{"formula": "YMoF₆", "sg": "No. 148", "xc": "r²SCAN+U", "electron density of states mass [m_e]": 3.6, "effective density of conduction states at 300 K [per cm³]": 1.7e+20, "distance to the next conduction band of its spin [eV]": 0.00, "hole mass [m_e]": 20, "hole density of states mass [m_e]": 30, "effective density of valence states at 300 K [per cm³]": 4.1e+21}
{"formula": "C₁₂H₁₀ClNO₂Ru", "sg": "No. 2", "xc": "r²SCAN+rVV10", "electron density of states mass [m_e]": 4.8, "effective density of conduction states at 300 K [per cm³]": 2.7e+20, "distance to the next conduction band [eV]": 0.06, "hole mass [m_e]": 26, "hole density of states mass [m_e]": 15, "effective density of valence states at 300 K [per cm³]": 1.5e+21}